Crystal	Symmetry	Method	Result
BaB2Se6	Cmce	r²SCAN+rVV10	min ω_opt(Γ) 17 cm⁻¹; highest zone-centre phonon wavenumber with the longitudinal-optical (LO) correction 654 cm⁻¹
tetragonal Ni2BaAs2	I4/mmm	r²SCAN	rms group velocity of electrons at the Fermi energy 4.78 10⁵ m/s; intermediate-to-minimum plasma frequency ratio 2.0